[DFT-r2SCAN] BiSc(BO3)2 in R-3: nearest neighbours (B–O) = 1.38 Å, nearest neighbours (Sc–O) = 2.11 Å, nearest neighbours (Bi–O) = 2.40 Å
[DFT-r2SCAN] As2C2Hf3V in P3m1: nearest neighbours (V–C) = 2.21 Å, nearest neighbours (Hf–C) = 2.28 Å, nearest neighbours (V–As) = 2.55 Å, nearest neighbours (Hf–As) = 2.70 Å
[DFT-r2SCAN] As2Fe2NSr2 in C2/m: nearest neighbours (Fe–N) = 1.84 Å, nearest neighbours (Fe–As) = 2.45 Å, nearest neighbours (Sr–N) = 2.73 Å
[DFT-r2SCAN] RuTaZr in Cmcm: nearest neighbours (Ta–Ru) = 2.75 Å, nearest neighbours (Zr–Ru) = 2.80 Å
[DFT-r2SCAN] BiCuO8P2 in P21/m: nearest neighbours (P–O) = 1.51 Å, nearest neighbours (Cu–O) = 1.87 Å, nearest neighbours (Bi–O) = 2.19 Å
[DFT-r2SCAN] Ir2Sc3Sn in P4/mmm: nearest neighbours (Sc–Ir) = 2.76 Å, nearest neighbours (Sn–Sn) = 3.14 Å
[r2SCAN+rVV10] BiK5O in Immm: nearest neighbours (K–O) = 2.48 Å, nearest neighbours (K–Bi) = 3.82 Å
[r2SCAN+rVV10] AgSb2 in P21/c: nearest neighbours (Ag–Sb) = 2.73 Å